CdAsP (No. 24) by full matrix elements in PBEsol, on HSE06's bands → full-matrix-element hole mobility 110 cm² V⁻¹ s⁻¹
ilmenite LiNbO3 by full matrix elements in PBEsol, on HSE06's bands → full-matrix-element hole mobility 9 cm² V⁻¹ s⁻¹